First-principles data

WVTa2N4 (#156), -1.2% biaxial strain in the (0001) plane | PBEsol+DMFT | largest lasting moment of a d shell in the paramagnet 0.051 μB | largest instantaneous moment of a d shell 1.683 μB | mass enhancement of the quasiparticles 1.053